Calculated properties

Pb2Tl3SbS6 in C2/m by r2SCAN+rVV10 shifted to the HSE06 gap -> n(0) 3.44, high-frequency relative permittivity 11.9, refractive index n (λ = 589 nm) 3.07, Δn(λ → ∞) 0.167, optical birefringence at 589 nm 0.434, direct-transition absorption onset at α = 1 × 10⁴ cm⁻¹ 0.90 eV
Na2MnUSe4 in P2/m by r²SCAN -> effective density of states at the valence band edge at 300 K 2.8e+20 per cm³, energy separation to the next valence band of the same spin 0.31 eV, energy distance to the opposite-spin VBM 1.22 eV
Mn3Mo2Si in R-3m by r²SCAN -> cell volume per atom 13.2 Å^3/atom
non-crystalline 74.2SnO2–25.8In2O3 (mol%) by r2SCAN+rVV10 (remark: a learned potential made the glass) -> density ρ 6.654 g cm⁻³, Young's modulus of elasticity 119.835 GPa, avg. CN of cations 5.818, average bond length d_avg 2.106 Å, energy of formation ΔE_f -1.765 eV/atom
AsN4S4F5 in P2_1/m by r2SCAN+rVV10 -> cell volume per atom 15.3 Å^3/atom
AlGaBiSe4 in P4/nnc by r2SCAN+rVV10 -> specific isochoric heat capacity c_v at T = 298 K 0.263 kJ/(kg K)
Ti2CrTe6 in C2/m by r2SCAN+rVV10 -> largest spin magnetic moment in an atom-centered sphere 2.99 Bohr magnetons
KRbCa2AsSb in P4mm by r2SCAN+D4 -> electron effective mass m* 0.27 mₑ
Ga4Ni4Y3 in I-43m by r²SCAN -> magnetisation μ_0M 0.095 T, degree of spin polarisation at the Fermi energy 43 %
TaRh6In5 in Cmmm by r²SCAN -> density ρ 11.59 g cm⁻³, formation energy with respect to competing phases 3 meV/atom, atomisation energy per atom 4.92 eV/atom, density of states at the Fermi level 0.35 per eV per atom
C16H12BrFO2S in P-1 by r2SCAN+rVV10 -> magnitude of e²qQ/h at the Br site 542 MHz, maximum bromine nuclear quadrupole resonance (NQR) frequency 271 MHz, main component V_zz of the EFG tensor at F 27.2 ×10²¹ V/m², fluorine electric field gradient (EFG) asymmetry parameter 0.19
InRh4TiMg2 in P4/mmm by r²SCAN -> imaginary part of the interband dielectric function at 0.5 eV 36, imaginary part of the interband dielectric function at 0.75 eV 37, imaginary part of the interband dielectric function at 1 eV 35, imaginary part of the interband dielectric function at 1.25 eV 26, imaginary part of the interband dielectric function at 1.5 eV 24, imaginary part of the interband dielectric function at 2 eV 22